Calculated properties

Calculations on La₈AuTa₇O₃₂ [P1, #1] with r²SCAN yield a formation energy per atom of -3.3 eV per atom.

Calculations on ScNbPt₂Sn₂ [Pmn2₁, #31] with r²SCAN yield a maximum TSM electromechanical coupling k² of 0.2 %, a maximum effective transverse piezoelectric coefficient e31,f of 0.18 C/m² and a maximum thin-film energy harvesting figure of merit of 0.17 GPa.

Calculations on Pt₂GeSi [Fm3̄m, #225] with LDA yield a formation energy per atom of -0.2 eV per atom.

Calculations on C₈H₁₁ClCuN₂O₃S [P1̄, #2] with HSE06 yield a magnitude of the largest Cu magnetic moment within atomic spheres of 0.71 μB.